First-principles data

According to r2SCAN+rVV10, Cl5PuRb2(100) (Pnma) (Cl termination above Cl and 2 Rb) has an outer atoms move out from slab middle (Cl) of 0.00 Å. According to r2SCAN+rVV10, α-SSn(101) (Pnma) (Sn termination above Sn and S) has an outer atoms move out from slab middle (Sn) of -0.55 Å. According to DFT (r2SCAN), ErIrSn(10-10) (P-62m) (Er termination above Ir) has an outer atoms move out from slab middle (Er) of -0.20 Å. According to DFT (r2SCAN), SSc2(100) (P4/nmm) (a half-occupied layer of SSc2 termination above SSc2) has an outer atoms move out from slab middle (Sc) of -0.21 Å and an outer atoms move out from slab middle (S) of 0.11 Å. At the DFT (r2SCAN) level, AgCaPd4(100) (F-43m) (a half-occupied layer of Ag termination above 2 Pd) shows an outer atoms move out from slab middle (Ag) of -0.43 Å. At the DFT (r2SCAN) level, Ba2F6Zn(116) (I4/mmm) (F termination above a half-occupied layer of F and Ba) shows an outer atoms move out from slab middle (F) of -0.32 Å. According to DFT (r2SCAN), the (101) surface of Ca4YS5 (I4/mmm) (ending in half a plane of S over Ca, S, Ca, S and Y) has an outer atoms move out from slab middle (S) of -0.14 Å. At the DFT (r2SCAN) level, Al5Fe6Nb(001) (Immm) (Fe2Al2 termination above NbFe2Al) shows an outer atoms move out from slab middle (Al) of 0.04 Å and an outer atoms move out from slab middle (Fe) of 0.08 Å.